Compound, Space group, Functional, Result
Nb-Ru compound NbRu8, "I4/mmm, no. 139", GFN1-xTB (tight binding), cell volume (18 atoms) 257.5 Å³
Mg2Sc2AlGaO8, Pm, PET-OMat-S (machine-learned potential), unit cell volume 158.7 Å³; number of formula units Z 1
InAl3Sb2As2, "R3m, no. 160", DFT-r2SCAN, volume of the unit cell (hexagonal axes) 659.6 Å³; number of atoms in the cell 24
copper gallium sulfide (Cu2GaS3), "Cm, no. 8", MACE-MPA-0 (machine-learned potential), cell volume 225.1 Å³; number of formula units Z 2; volume per atom 18.76 Å³
In2SeI4, I4/mmm, optB88-vdW, conventional cell volume 581.9 Å³; number of atoms in the cell 14
silver palladium oxide (AgPdO2), "P2/m, no. 10", DFT-r2SCAN, volume of the conventional unit cell 105.6 Å³; number of atoms in the cell 8; volume per atom 13.20 Å³
zinc cadmium mercury telluride (Zn2CdHgTe4), "I-42m, no. 121", DFT-PBEsol, unit cell volume 496.5 Å³; number of formula units Z 2
In2Al6As7Bi, "P3m1, no. 156", SCAN+rVV10, unit cell volume (16 atoms) 398.2 Å³
La-Y-Mg compound La2Y6Mg, "Pnnm, no. 58", DFT-r2SCAN, volume of the unit cell 592.9 Å³; number of formula units Z 2
magnesium mercury zinc telluride (MgHgZn2Te4), "I-4, no. 82", PET-OMat-S (machine-learned potential), unit-cell volume 519.2 Å³; number of formula units Z 2
L21 Mn2VAl, -, revPBE, unit cell volume (16 atoms) 200.0 Å³
Ta2NbC2Si, "I4mm, no. 107", DFT-r2SCAN, cell volume (Z = 2) 168.7 Å³
BaCu2Zn3, P6/mmm, DFT-r2SCAN, cell volume V 110.9 Å³; number of atoms in the cell 6
Y6O3N2, "C2/m, no. 12", SevenNet-l3i5 (machine-learned potential), unit cell volume 351.9 Å³; number of atoms in the cell 22
ScAgSe2, P3m1, SevenNet-0 (machine-learned potential), cell volume (Z = 1) 97.44 Å³
Li4DyAl8, I4/mmm, DFT-r2SCAN, volume of the conventional unit cell 426.1 Å³; number of atoms in the cell 26